Simulation summary

Compound & Method & Conduction band offset of the second layer with respect to the first layer [eV] & Valence band offset of the first layer with respect to the second layer [eV] & Computed E$_g$(first layer) [eV] & Computed E$_g$(second layer) [eV] & experiment \\
\hline
In$_{0.5}$Al$_{0.5}$P/GaAs heterojunction, coherently strained to (001)-oriented GaAs & HSE06 + SOC & -0.136 & -0.759 & 2.20 & 1.30 & the interface of GaAs with In0.5Al0.5P: conduction band offset 0.31 eV (In0.5Al0.5P's edge is the higher), valence band offset 0.62 eV (GaAs's edge is the higher) \\
In$_{0.25}$Al$_{0.75}$P/AlAs$_{0.625}$P$_{0.375}$ heterojunction, coherently strained to (001)-oriented In$_{0.25}$Al$_{0.75}$P & HSE06 + SOC & 0.006 & -0.204 & 2.195 & 1.997 & - \\
Al$_{0.0625}$Ga$_{0.9375}$As/Al$_{0.5}$Ga$_{0.5}$As$_{0.6875}$P$_{0.3125}$ heterojunction, coherently strained to (001)-oriented GaAs & HSE06 + SOC & 0.164 & 0.349 & 1.373 & 1.886 & - \\
GaP0.0625Sb0.9375/GaAs0.125Sb0.875 on GaAs0.125Sb0.875(001) & HSE06 + SOC & -0.092 & 0.035 & 0.627 & 0.570 & - \\